Computed values

1. LaNi₂Cu₁₀ [Fmmm]: r²SCAN volume of the conventional unit cell 681.7 Å³, number of atoms in the cell 52